DFT results

We ran PBE on Nb₂BiK₃O₉ in P4mm and found that its unit cell volume is 207.5 Å³ and its number of formula units Z is 1.